## VFeCoSn (space group F-43m)
r²SCAN results
wavelength of the dip in reflectivity: 560 nm
minimum reflectance of the dip: 51 %

## ThRuHg (space group Cmcm)
r²SCAN results
wavelength of the dip in reflectivity: 560 nm
minimum reflectance of the dip: 52 %

## Ba3Ir4Si16 (space group I4/mmm)
r²SCAN results
wavelength of the dip in reflectivity: 440 nm
minimum reflectance of the dip: 41 %

## LaY2As3 (space group Immm)
r2SCAN+rVV10 results
wavelength of the dip in reflectivity: 530 nm
minimum reflectance of the dip: 34 %

## Y3C2Sb (space group P63/mmc)
r²SCAN results
wavelength of the dip in reflectivity: 410 nm
minimum reflectance of the dip: 30 %

## BaSbI (space group Cmcm)
r2SCAN+rVV10 results
wavelength of the dip in reflectivity: 500 nm
minimum reflectance of the dip: 11 %

## GdURu2 (space group P4/mmm)
r²SCAN results
wavelength of the dip in reflectivity: 530 nm
minimum reflectance of the dip: 52 %

## D024 TiPd3 (space group P63/mmc)
r²SCAN results
wavelength of the dip in reflectivity: 470 nm
minimum reflectance of the dip: 62 %